crystal & space group & theory & result \\
\hline
Cu6SnGe & P4/mmm & r2SCAN+rVV10 & unit cell volume 104.2 Å³; number of formula units Z 1; volume per atom 13.03 Å³ \\
F₆K₂Sr & P1̄ & r2SCAN meta-GGA & unit cell volume (9 atoms) 146.4 Å³; volume per atom 16.27 Å³ \\
Li2HfTiRh2Pb2 & P-4m2 & r2SCAN meta-GGA & unit cell volume 132.7 Å³; number of formula units Z 1 \\
O₈SnZr₃ & C2/m & r2SCAN meta-GGA & unit cell volume 305.3 Å³; number of atoms in the cell 24; volume per atom 12.72 Å³ \\
Ga₃P₄ & Cmc2₁ & r2SCAN+rVV10 & unit cell volume 1102 Å³; number of atoms in the cell 56 \\
F₃KO₃Rb₂W & Fmm2 & r2SCAN meta-GGA & unit cell volume (40 atoms) 718.4 Å³; volume per atom 17.96 Å³ \\
AlC₃V₄ MAX phase & - & GGA-PBE & unit cell volume 168.1 Å³; number of formula units Z 2 \\
BeO₂Zn & Pmn2₁ & SevenNet-l3i5 (machine-learned potential) & unit cell volume (Z = 2) 74.76 Å³; volume per atom 9.345 Å³ \\
CuMnSi₄V₁₀ & I4̄2m & PET-OMat-S (machine-learned potential) & unit cell volume (Z = 2) 408.7 Å³; volume per atom 12.77 Å³ \\
Au₃Ba₂Ga₃SrZn₆ & Fmm2 & r2SCAN meta-GGA & unit cell volume (Z = 4) 1304 Å³ \\
PtAgZn6 & P-6m2 & PET-OMAD-S (machine-learned potential) & unit cell volume (8 atoms) 112.3 Å³ \\
AgEuMg & Pnma & GGA-PBE & unit cell volume 317.2 Å³; number of formula units Z 4 \\
BeF₅Lu & C2/c & r2SCAN meta-GGA & unit cell volume 411.3 Å³; number of formula units Z 4; volume per atom 14.69 Å³ \\
Cs2TiF6 & Fm-3m & vdW-DF2 & unit cell volume 767.0 Å³; number of atoms in the cell 36; volume per atom 21.31 Å³ \\
CrN₃Ti₂ & Immm & r2SCAN meta-GGA & unit cell volume 111.6 Å³; number of atoms in the cell 12 \\
ZrSiO₄ (zirconium orthosilicate) & C2 & PET-OMat-S (machine-learned potential) & unit cell volume 569.2 Å³; number of atoms in the cell 24 \\